- Ti2FeIr2NiAl2 [P-4m2]: HSEsol volume of the unit cell (Z = 1) 103.7 Å³
- TiMoNi4Ag2 [P-4m2]: HSE06 cell volume V 109.1 Å³, number of formula units Z 1
- CuHg2AlTe4 [I-4]: r²SCAN+rVV10 volume of the unit cell (Z = 2) 489.0 Å³
- InCl2F [Immm]: r²SCAN+rVV10 volume of the unit cell (Z = 2) 177.0 Å³
- Mg3Ag2Au [P4/mmm]: r2SCAN conventional cell volume (6 atoms) 107.1 Å³
- KLiCu2Cl4 [I222]: MACE-MPA-0+D3(BJ) (machine-learned potential) volume of the conventional unit cell 370.0 Å³, number of formula units Z 2
- LiNi2 [Imma]: HSE12s (remark: doubtful) volume of the unit cell (12 atoms) 158.2 Å³
- Ti2Ag [I4/mmm]: B3LYP volume of the conventional unit cell (Z = 2) 105.9 Å³
- Ru12Al2Ga [I4/m]: PBEsol unit cell volume (30 atoms) 404.9 Å³
- NH4PBr4 [C2/m]: r²SCAN+D4 unit cell volume 844.4 Å³, number of atoms in the cell 40
- Fe6PtNi [P4/mmm]: PET-OMat-S (machine-learned potential) (remark: doubtful: it relaxed to a cell whose proportions differ from the given one's by over 8%) cell volume (Z = 1) 98.08 Å³
- Mg2CuFeO3Se [P4/nmm]: PBEsol volume of the unit cell (Z = 2) 199.8 Å³, volume per atom 12.49 Å³
- C20H20S2 [P-1]: HSE06+D3(BJ) volume of the unit cell 399.3 Å³, number of formula units Z 1
- La2Sc3Rh2 [C2/m]: r2SCAN conventional cell volume 342.4 Å³, number of atoms in the cell 14, volume per atom 24.46 Å³
- PbGeTeO6 [P-6c2]: MACE-MPA-0 (machine-learned potential) unit cell volume 258.3 Å³, number of atoms in the cell 18
- CoCu3Al4 [Cmmm]: PBEsol conventional cell volume 199.1 Å³, number of atoms in the cell 16